Si2GeO6 [C222] / GGA-PBE / cell volume V: 268.1 Å³ / number of formula units Z: 2
Mg₆SiAl [P4/mmm] / r²SCAN / cell volume V: 158.9 Å³ / number of formula units Z: 1